{"formula": "perovskite barium hafnium sulfide", "xc": "DFT (r2SCAN)", "rms vibrational amplitude of barium along a single axis at T = 0 K [Å]": 0.043, "rms vibrational amplitude of hafnium along a single axis at T = 0 K [Å]": 0.033, "rms vibrational amplitude of sulfur along a single axis at T = 0 K [Å]": 0.055}
{"formula": "SrV2O(PO4)2", "sg": "Pnma", "xc": "r2SCAN+U", "rms vibrational amplitude of strontium along a single axis at T = 0 K [Å]": 0.043, "rms vibrational amplitude of vanadium along a single axis at T = 0 K [Å]": 0.038, "rms vibrational amplitude of phosphorus along a single axis at T = 0 K [Å]": 0.040, "rms vibrational amplitude of oxygen along a single axis at T = 0 K [Å]": 0.060}
{"formula": "Cu2HgGeTeS3", "sg": "Cm", "xc": "DFT (r2SCAN)", "rms vibrational amplitude of copper along a single axis at T = 0 K [Å]": 0.054, "rms vibrational amplitude of mercury along a single axis at T = 0 K [Å]": 0.045, "rms vibrational amplitude of germanium along a single axis at T = 0 K [Å]": 0.042, "rms vibrational amplitude of tellurium along a single axis at T = 0 K [Å]": 0.039, "rms vibrational amplitude of sulfur along a single axis at T = 0 K [Å]": 0.052}
{"formula": "Heusler Co2MnSi", "sg": "Fm-3m", "xc": "DFT (r2SCAN)", "rms vibrational amplitude of cobalt along a single axis at T = 0 K [Å]": 0.036, "rms vibrational amplitude of manganese along a single axis at T = 0 K [Å]": 0.036, "rms vibrational amplitude of silicon along a single axis at T = 0 K [Å]": 0.045}
{"formula": "dysprosium rhodium germanide Dy4Rh7Ge6", "sg": "Im-3m", "xc": "DFT (r2SCAN)", "rms vibrational amplitude of dysprosium along a single axis at T = 0 K [Å]": 0.034, "rms vibrational amplitude of rhodium along a single axis at T = 0 K [Å]": 0.034, "rms vibrational amplitude of germanium along a single axis at T = 0 K [Å]": 0.038}
{"formula": "K2Cu(CO3)2", "sg": "Fdd2", "xc": "DFT (r2SCAN)", "rms vibrational amplitude of potassium along a single axis at T = 0 K [Å]": 0.062, "rms vibrational amplitude of copper along a single axis at T = 0 K [Å]": 0.045, "rms vibrational amplitude of carbon along a single axis at T = 0 K [Å]": 0.058, "rms vibrational amplitude of oxygen along a single axis at T = 0 K [Å]": 0.070}
{"formula": "iron tantalum molybdenum oxide FeTaMoO6", "sg": "P42nm", "xc": "r2SCAN+U", "rms vibrational amplitude of iron along a single axis at T = 0 K [Å]": 0.042, "rms vibrational amplitude of tantalum along a single axis at T = 0 K [Å]": 0.031, "rms vibrational amplitude of molybdenum along a single axis at T = 0 K [Å]": 0.033, "rms vibrational amplitude of oxygen along a single axis at T = 0 K [Å]": 0.055}
{"formula": "cobalt uranium oxide CoU2O6", "sg": "P321", "xc": "r2SCAN+U", "rms vibrational amplitude of cobalt along a single axis at T = 0 K [Å]": 0.042, "rms vibrational amplitude of uranium along a single axis at T = 0 K [Å]": 0.026, "rms vibrational amplitude of oxygen along a single axis at T = 0 K [Å]": 0.059}
{"formula": "ceria (CeO2)", "xc": "DFT (r2SCAN)", "rms vibrational amplitude of cerium along a single axis at T = 0 K [Å]": 0.030, "rms vibrational amplitude of oxygen along a single axis at T = 0 K [Å]": 0.057}
{"formula": "strontium zinc bismuth antimonide Sr2ZnBiSb", "sg": "Cmc21", "xc": "r2SCAN+rVV10", "rms vibrational amplitude of strontium along a single axis at T = 0 K [Å]": 0.048, "rms vibrational amplitude of zinc along a single axis at T = 0 K [Å]": 0.052, "rms vibrational amplitude of bismuth along a single axis at T = 0 K [Å]": 0.038, "rms vibrational amplitude of antimony along a single axis at T = 0 K [Å]": 0.039}
{"formula": "barium manganese sulfide Ba2MnS3", "sg": "Pnma", "xc": "r2SCAN+rVV10", "rms vibrational amplitude of barium along a single axis at T = 0 K [Å]": 0.039, "rms vibrational amplitude of manganese along a single axis at T = 0 K [Å]": 0.047, "rms vibrational amplitude of sulfur along a single axis at T = 0 K [Å]": 0.054}
{"formula": "yttrium iron oxide Y3FeO6", "sg": "Cmc21", "xc": "r2SCAN+U", "rms vibrational amplitude of yttrium along a single axis at T = 0 K [Å]": 0.035, "rms vibrational amplitude of iron along a single axis at T = 0 K [Å]": 0.039, "rms vibrational amplitude of oxygen along a single axis at T = 0 K [Å]": 0.055}